Calculated properties

InP, Na in an interstitial position
functional: a hydrogen-like model (on r2SCAN's band mass)
remark: a hydrogen-like estimate
donor level below the CBM: 0.01 eV
deepest defect transition level, from the nearer of the VBM and CBM: 0.01 eV

vacancy-ordered double perovskite Cs2TiCl6, S substituting for Cl
functional: r2SCAN+rVV10, against HSE06's band edges
donor level below the CBM: 1.84 eV
dopant acceptor ionisation energy (Ea − Ev): 2.25 eV

Li2HfCl6 (P-31m), S on Cl's site
functional: r2SCAN+rVV10, against HSE06's band edges
donor level below the CBM: 3.24 eV
dopant acceptor ionisation energy (Ea − Ev): 2.33 eV
deepest defect transition level, from the nearer of the VBM and CBM: 2.33 eV

MgSb2As2 (P41212), interstitial H
functional: a hydrogen-like model (on r2SCAN's band mass)
donor level below the CBM: 0.01 eV
deepest defect transition level, from the nearer of the VBM and CBM: 0.01 eV

Pb4PtZr3O12 (R3c), Tl on Pb's site
functional: r2SCAN, against HSE06's band edges
donor level below the CBM: 2.38 eV
acceptor energy level EA measured from the top of the valence band: 1.00 eV
deepest defect transition level, from the nearer of the VBM and CBM: 1.00 eV

MoRe2Se4 (P-1), interstitial H
functional: r2SCAN+rVV10, against HSE06's band edges
donor level below the CBM: 0.33 eV
acceptor level of interstitial hydrogen above the valence-band maximum: 1.38 eV
deepest defect transition level, from the nearer of the VBM and CBM: 0.33 eV

Cu2HfI6 (C2), H in an interstitial position
functional: r2SCAN+rVV10, against HSE06's band edges
donor level below the CBM: 1.10 eV
acceptor level of interstitial hydrogen above the valence-band maximum: 1.45 eV
deepest defect transition level, from the nearer of the VBM and CBM: 0.88 eV